1. KInSe2 (space group Fdd2): r²SCAN+rVV10 unit cell volume 1003 Å³, number of formula units Z 8, volume per atom 31.35 Å³
2. MnFe2Co2 intermetallic (space group Fmmm): MEAM (force field) (remark: doubtful: it relaxed to a cell whose proportions differ from the given one's by over 8%) volume of the conventional unit cell 229.6 Å³, number of atoms in the cell 20
3. half-Heusler FeTeTi: r²SCAN+rVV10 unit-cell volume 197.8 Å³, number of atoms in the cell 12
4. CaAu6In5 intermetallic (space group C2/m): DFT-r2SCAN unit cell volume 537.1 Å³, number of formula units Z 2
5. CoAu intermetallic (space group P4/mmm): PET-OMat-S (machine-learned potential) unit cell volume 29.15 Å³, number of formula units Z 1
6. BaAgAsTe3 (space group P21/m): PET-OMAD-S (machine-learned potential) volume of the unit cell (Z = 2) 362.2 Å³
7. cobalt silicide Co7Si (space group Fm-3m): DFT-r2SCAN unit-cell volume (32 atoms) 346.2 Å³
8. Sr2RhO4 (space group I4/mmm): DFT-PBE cell volume (Z = 2) 196.5 Å³
9. calcium zirconium phosphide CaZrP2 (space group R-3m): DFT (LDA) volume of the conventional unit cell (hexagonal axes, Z = 3) 239.3 Å³
10. NbV2Sn (space group P4/mmm): DFT-r2SCAN unit cell volume (Z = 1) 66.20 Å³
11. tantalum iridium phosphide Ta4Ir5P5 (space group I-4): MACE-MPA-0 (machine-learned potential) unit cell volume (28 atoms) 503.0 Å³
12. Sr2Ag2Al intermetallic (space group C2/m): DFT-r2SCAN unit-cell volume 560.0 Å³, number of formula units Z 4
13. strontium lead tin oxide SrPbSn2O6 (space group I-42m): optB88-vdW cell volume 282.2 Å³, number of formula units Z 2, volume per atom 14.11 Å³
14. CaAg2Au4 (space group I4/mmm): DFT-r2SCAN conventional cell volume 274.0 Å³, number of formula units Z 2
15. m-zirconium(IV) oxide: DFT (LDA) volume of the unit cell 136.3 Å³, number of atoms in the cell 12
16. lithium thorium tin chloride Li2ThSnCl8 (space group P-1): r²SCAN+rVV10 volume of the unit cell 328.8 Å³, number of atoms in the cell 12